formula; symmetry; theory; unit cell volume [Å³]; number of atoms in the cell
NbTa3O10; Pm, no. 6; DFT (PBEsol); 241.1; 14